Computed values

Q: What does r2SCAN+U give for CrPrTeO6 [P-31c]?
A: The Weiss temperature neglecting the 4f magnetic moments is -27 K.